DFT results

According to TPSSh, ordered Sn0.5Ge0.5S2 (I-4) (superlattice period 1 + 1) has a volume per atom of 26.6 Å^3/atom.